* carbon dioxide (#62): rev-vdW-DF2 hole mass (harmonic mean over directions) 4.257 m_e